First-principles data

Formula; Symmetry; Case; Theory; Remark; Result
CaHfO7Ti2; P-1, No. 2; vacancy on the O sublattice (VO), Wyckoff position 2i (0.07, 0.22, 0.79); r²SCAN with HSE06 band edges; further charges may be stable; "number of unpaired electrons (q = +2) 0.00; number of unpaired electrons (q = +1) 1; number of unpaired electrons (q = 0) 0.00"
Zr2Ti2GeSi; P4mm; -; r2SCAN; metallic, and in good metals electrons carry most of the heat; "PBEsol Wiedemann-Franz electronic thermal conductivity κel at room temperature 18 W/(m·K); B/G 1.73; longitudinal wave speed cL 6.33 km s⁻¹; transverse wave speed cT 3.62 km s⁻¹; average elastic wave velocity vm 4.02 km s⁻¹; Debye temp. 457 K; minimum lattice contribution to the thermal conductivity 1.1 W/(m·K)"
NaCl-type scandium monophosphide; -; -; TASK; -; DOS near EF (about ±0.2 eV) 0.078 states/eV per atom
MgZnS2; Pmc21; -; r²SCAN shifted to the HSE06 gap; -; "refractive index at 589 nm for light polarized along a 2.19; index of refraction along b at a wavelength of 589 nm 2.18; n (E ∥ c, λ = 589 nm) 2.19"
C13H12N4O2; P2_1/m, No. 11; -; r²SCAN+rVV10; -; "energy above the convex hull 278 meV per atom; energy of cohesion 5.02 eV per atom; theoretical density 1.47 g cm⁻³"
AgAsLi2; P6_3/mmc, No. 194; -; r2SCAN; -; formation energy per atom -0.55 eV per atom
C3H5BrCuN3S; P2_1/c, No. 14; -; r²SCAN+rVV10; -; C46 0.2 GPa
PbSrTe2; R-3m, No. 166; -; r2SCAN; -; formation energy per atom -1.25 eV per atom